{"formula": "Y₃MnAu₅", "sg": "R3̄", "xc": "DFT-r2SCAN", "average second-order on-site IFC of Y atoms [N/m]": 93, "average second-order on-site IFC of Mn atoms [N/m]": 75, "average second-order on-site IFC of Au atoms [N/m]": 73}
{"formula": "HfAsN", "sg": "P4/nmm", "xc": "DFT-HSE06", "remark": "without LO-TO splitting", "highest phonon wavenumber at q = 0 (without LO–TO splitting) [cm-1]": 697}
{"formula": "CsPbTeF", "sg": "P-6m2", "xc": "DFT-HSE06", "theoretical E_g [eV]": 1.5}
{"formula": "AgAu₄Zn₄", "sg": "I4/m", "xc": "DFT-r2SCAN", "absorptive part ε_2 of the interband dielectric function averaged from 800 to 2500 nm": 42}